DFT results

YSb3Se6(001) surface (space group #11) by r2SCAN+rVV10 => surface ionization energy 5.54 eV
Ag2SrBaPAs (space group #44) by PET-OMat-S (machine-learned potential) => energy of formation -0.76 eV/atom
GaIn2Mg8 (space group #71) by DFT-r2SCAN => quadrupole coupling size (Ga) 17.8 MHz, highest NQR line (Ga) 10.1 MHz
Ge3Si11 (space group #160), +2.4% [1-100] uniaxial strain, lateral dimensions fixed by DFT-PBEsol => lowest optical phonon at the zone centre (negative if imaginary) 51.89 cm⁻¹
GaLaBaSe4 (space group #11) by r2SCAN+rVV10 shifted to the HSE06 gap => refractive index at long wavelengths 2.51, electronic permittivity 6.28, refractive index at 589 nm 2.69, birefringence at long wavelengths 0.050, birefringence at 589 nm 0.063, onset of direct absorption at 1 per μm 2.92 eV
NbTa4CrC6 (space group #10) by DFT-HSE06 => calculated band gap 0.00 eV
GeAsSe(001)/Dy2O3(110) junction by r2SCAN+rVV10 with HSE06 band edges (remark: 4f levels left out) => valence offset (film less substrate) 0.85 eV, conduction offset (film less substrate) -2.36 eV
PuTlBr5 (space group #15) by r2SCAN+rVV10 => volume 34.1 Å³/atom
GaInZr4C2 (space group #187) by DFT-r2SCAN => mean Bader basin volume (Zr) 14.3 Å³, mean Bader basin volume (In) 29.1 Å³, mean Bader basin volume (Ga) 25.5 Å³, mean Bader basin volume (C) 14.8 Å³
Ga2Ag3La (space group #12) by DFT-r2SCAN => permittivity at 633 nm (ε1) -6.7, permittivity at 633 nm (ε2) 14
MgPb2SrCl8 (space group #10) by r2SCAN shifted to the HSE06 gap with spin–orbit coupling => refractive index at 589 nm (at 27° from c) 1.93, refractive index at 589 nm (at 27° from a) 1.95, refractive index at 589 nm (along b) 1.97
SnAg3Mg4 (space group #166) by DFT-r2SCAN => states at Fermi level with spin-orbit coupling 0.29 per eV per atom
ZrLiNO (space group #59) by TASK (remark: doubtful) => mean electron mass 0.77 m_e
CrRu2Ge (space group #123) by DFT-r2SCAN => colour CIELAB (L*) 79, colour CIELAB (a*) 2, colour CIELAB (b*) 3, colour CIELAB (C*) 3
PtSn2HfS8 (space group #12) by BEEF-vdW => elastic Debye temperature 258.4 K
RbCdTlCl6 (space group P312), on the lattice of CsCdTlCl6 by PET-MAD-S 1.6 (machine-learned potential) => lowest optical phonon at the zone centre (negative if imaginary) 51.43 cm⁻¹
Ba2Ca2P2Se (space group I4/mmm) by HSE06 with spin–orbit coupling => undoped conductivity over relaxation time (600 K) 0.00040 ×10¹⁸ per Ω m s, undoped conductivity over relaxation time (900 K) 0.017 ×10¹⁸ per Ω m s
Ni3Cu3Fe (space group #160) by DFT-r2SCAN => calculated band gap 0.00 eV
Rh4TiLa2Si3 (space group #115) by DFT-r2SCAN => permittivity at 633 nm (ε1) 7.3, permittivity at 633 nm (ε2) 16
Mo2Sc (space group #194) by DFT-r2SCAN (remark: metallic, and in good metals electrons carry most of the heat) => bulk over shear modulus 3.53, longitudinal sound speed 5.61 km/s, transverse sound speed 2.54 km/s, mean sound speed 2.87 km/s, Debye temperature 325 K, minimum lattice thermal conductivity 0.86 W/(m K)
OsPr2NaO6 (space group #14) by DFT-r2SCAN => bulk over shear modulus 2.10, longitudinal sound speed 5.21 km/s, transverse sound speed 2.81 km/s, mean sound speed 3.14 km/s, Debye temperature 395 K, minimum lattice thermal conductivity 1.1 W/(m K)
Cr2TlK3O8 (space group #164) by DFT-r2SCAN => electron mass (in the ab plane) 3.2 m_e, electron mass (along c) 3.4 m_e
AlCo2Ho2 (space group #71) by DFT-r2SCAN => states at the Fermi level per eV per atom of its element (Ho 5d) 0.56, states at the Fermi level per eV per atom of its element (Co 3d) 0.74, states at the Fermi level per eV per atom of its element (Al 3p) 0.57
CsBiGeS4 (space group P21/c) by r2SCAN shifted to the HSE06 gap with spin–orbit coupling => calculated onset above band gap 0.19 eV, onset of direct absorption at 10 per μm 2.67 eV, direct absorption at 589 nm 0.00 per μm, efficiency of an ideal solar cell 0.5 μm thick by direct absorption 13.1 %